First-principles data

CuHg$_2$GaSe$_4$ [Aem2] / DFT-PBEsol / energy difference ΔE with respect to the I$\bar{4}$ ordered configuration 6.168 meV atom⁻¹